compound, method, result
hexagonal molybdenum disulfide (0001)/ε-GaSe(0001) interface, r2SCAN+rVV10 with HSE06 band edges, valence band offset E_v(MoS2) − E_v(GaSe) -0.33 eV; conduction band offset E_c(MoS2) − E_c(GaSe) -0.66 eV
"Pm-3m ScF3(110) on P42/mnm SnO2(110), fit 2", r2SCAN+rVV10 with HSE06 band edges, valence band offset E_v(ScF3) − E_v(SnO2) -2.97 eV; conduction band offset E_c(ScF3) − E_c(SnO2) 2.97 eV
trigonal lanthanum oxide (0001)/trigonal lanthanum oxysulfide (0001) interface, r2SCAN+rVV10 with HSE06 band edges, valence band offset E_v(La2O3) − E_v(La2O2S) -0.707 eV; conduction band offset E_c(La2O3) − E_c(La2O2S) 0.484 eV
"orthorhombic antimony selenide (101)/tetragonal zinc tin phosphide (110) interface, lattice match 2", r2SCAN+rVV10 with HSE06 band edges, valence band offset E_v(Sb2Se3) − E_v(ZnSnP2) -0.443 eV; conduction band offset E_c(Sb2Se3) − E_c(ZnSnP2) -0.819 eV